First-principles data

Ba6Bi2AsP [P21/c]
functional: r²SCAN+rVV10
volume of the conventional unit cell: 878.6 Å³
number of formula units Z: 2

Sb2STe2 [P2/m]
functional: r²SCAN+D3(BJ)
conventional cell volume (Z = 2): 299.4 Å³

FeOsCl8 [P2]
functional: r²SCAN+U+rVV10
unit cell volume (Z = 1): 241.1 Å³

Hf3TiO8 [P-4m2]
functional: LDA
volume of the conventional unit cell: 123.0 Å³
number of formula units Z: 1
volume per atom: 10.25 Å³

MnFe2Ge3 [Cmmm]
functional: r²SCAN+rVV10
cell volume: 175.5 Å³
number of atoms in the cell: 12

CuFeF6 [P21/c]
functional: r2SCAN
cell volume V: 190.2 Å³
number of atoms in the cell: 16

Mg4HgTe5 [R3m]
functional: r2SCAN
conventional cell volume (hexagonal axes): 1024 Å³
number of formula units Z: 3

B13Si2 [R-3m]
functional: RPBE
volume of the unit cell (hexagonal axes, Z = 3): 414.3 Å³

BiCdSe2Cl [C2/m]
functional: r²SCAN+rVV10
unit cell volume: 525.6 Å³
number of atoms in the cell: 20

high-pressure orthorhombic FeP4
functional: PET-OMat-S (machine-learned potential)
unit cell volume (20 atoms): 283.0 Å³
volume per atom: 14.15 Å³

NiTa2O6 [P-421m]
functional: PBEsol
unit cell volume: 202.0 Å³
number of atoms in the cell: 18
volume per atom: 11.22 Å³

NaOH [P4/nmm]
functional: r²SCAN+rVV10
conventional cell volume: 60.72 Å³
number of atoms in the cell: 6